First-principles data

Compound  Space group  Case  Method  Remark  Formation energy (EF = Eg/2) [eV]
ordered In₀.₂₅Al₀.₇₅P  #215  O on the P site, growth conditions giving the lowest defect formation energy  r2SCAN with HSE06 band edges  further charges may be stable  2.64
HgCd3Se4  Pmn21  N on Se's site, site 2a at 0 0.83 0.13, in the growth that favours it most  r2SCAN+rVV10 with HSE06 band edges  -  3.93
rhombohedral BiI3  R-3  Te on I's site, in equilibrium with the phases into which the crystal would decompose  r2SCAN+rVV10 with HSE06 band edges  -  0.77
chalcopyrite CuAlSe₂  -  missing Se atom, growth conditions giving the lowest defect formation energy  r2SCAN with HSE06 band edges  -  2.43
SrZr(PO₄)₂  #2  Ho on the Sr site, growth conditions giving the lowest defect formation energy  r2SCAN with HSE06 band edges  further charges may be stable  0.72
alpha-AgI₃O₈  -  missing Ag atom, 2a position, fractional coordinates 0, 0, 0, equilibrated with the crystal's decomposition phases  r2SCAN with HSE06 band edges  further charges may be stable  -0.08
ZnTe  #186  native Te interstitial, growth conditions giving the lowest defect formation energy  r2SCAN+rVV10 with HSE06 band edges  -  2.51
AgBiP₂Se₆  #148  Cl on the Se site, at (0.0, 0.37, 0.63), Wyckoff 18f, defect E_form minimized over allowed chemical potentials  r2SCAN+rVV10 with HSE06 band edges  further charges may be stable  0.72
Y(CN₂)F  #11  F on the N site, Wyckoff position 2e at (0.14, 0.25, 0.88), chemical potentials fixed by the host's decomposition products  r2SCAN with HSE06 band edges  further charges may be stable  1.92
MgZn₂O₃  #44  Al on the Zn site, growth conditions giving the lowest defect formation energy  r2SCAN with HSE06 band edges  further charges may be stable  -0.92
MgAl2Se4  R-3m  Se vacancy, site 6c at 0 0 0.3, in the growth that favours it most  r2SCAN+rVV10 with HSE06 band edges  further charges may be stable  1.14
GeSi3  P-4m2  Sb on Ge's site, in the growth that favours it most  r2SCAN with HSE06 band edges  further charges may be stable  0.68
HgBeS₂  #33  Co on the Hg site, growth conditions giving the lowest defect formation energy  r2SCAN with HSE06 band edges  further charges may be stable  0.24
NdGa₃(BO₃)₄  #155  Nd on the Ga site, growth conditions giving the lowest defect formation energy  r2SCAN with HSE06 band edges  -  2.32
La₂O₂Se  #164  F on the Se site, growth conditions giving the lowest defect formation energy  r2SCAN with HSE06 band edges  further charges may be stable  -0.58
In₂Se₃  #44  Br on the Se site, Wyck. 2a, frac. coords. 0 0 0.28, most defect-favoring growth limit  r2SCAN+rVV10 with HSE06 band edges  -  0.29
ordered Cd₀.₂₅Zn₀.₇₅Se  #215  Al on the Zn site, growth conditions giving the lowest defect formation energy  r2SCAN with HSE06 band edges  -  -0.36
Nb2Pd3Se8  Pbam  Pd on Nb's site, in the growth that favours it most  r2SCAN with HSE06 band edges  -  1.71
ordered Mg₀.₂Cd₀.₈S  #160  In on the Cd site, Wyck. 3a, frac. coords. 0 0 0.8, most defect-favoring growth limit  r2SCAN+rVV10 with HSE06 band edges  -  -0.48
chalcopyrite BeSnAs₂  #122  O on the As site, growth conditions giving the lowest defect formation energy  r2SCAN with HSE06 band edges  -  3.24
Cu₂HgSiTe₂Se₂  #5  missing Se atom, growth conditions giving the lowest defect formation energy  r2SCAN+rVV10 with HSE06 band edges  -  1.23
MgP2O6  C2/c  S on O's site, site 8f at 0.08 0.11 0.15, in the growth that favours it most  r2SCAN with HSE06 band edges  further charges may be stable  0.75
K₂Ag₄S₃  #12  Cl on the S site, 4i site at (0.35, 0, 0.46), under the growth conditions most favorable for the defect  r2SCAN with HSE06 band edges  -  1.09
Sc₁₁Nb₃O₂₄  #1  missing Sc atom, Wyck. 1a, frac. coords. 0.02 0.8 0.68, most defect-favoring growth limit  r2SCAN with HSE06 band edges  -  2.43
Heusler Ru₂TiSn  -  Ge on the Sn site, growth conditions giving the lowest defect formation energy  r2SCAN with HSE06 band edges  -  0.18
Ca₄Al₂Si₂O₁₁  #5  P on the Si site, growth conditions giving the lowest defect formation energy  r2SCAN with HSE06 band edges  -  0.50
NaRhZrO₄  #74  Na on the Rh site, growth conditions giving the lowest defect formation energy  r2SCAN with HSE06 band edges  further charges may be stable  -0.78
BeAs2  C2/c  Te on As's site, site 8f at 0.24 0.31 0.25, in the growth that favours it most  r2SCAN with HSE06 band edges  -  1.07
Rb₂Pt(CN)₄  #74  Er on the Pt site, host decomposition products as atomic reservoirs  r2SCAN with HSE06 band edges  further charges may be stable  3.96
berlinite (AlPO₄)  #152  N on the O site, 6c position, (x, y, z) = (0.16, 0.74, 0.78), growth chemical potentials minimizing the defect's E_form  r2SCAN with HSE06 band edges  -  2.40
HgCd2Te3  Cmc21  Li on Cd's site, in the growth that favours it most  r2SCAN+rVV10 with HSE06 band edges  -  0.22
ε-Bi₂O₃  -  missing O atom, 4c position, (x, y, z) = (0.25, 0.25, 0.49), growth chemical potentials minimizing the defect's E_form  r2SCAN with HSE06 band edges  further charges may be stable  -0.19